Computed values

α-Al2O3 [R-3c], C on Al's site next to La on Al's site by HSE06 -> binding energy (positive if they attract) (Fermi level at mid-gap) 0.74 eV, binding energy (positive if they attract) (between neutral defects) 0.98 eV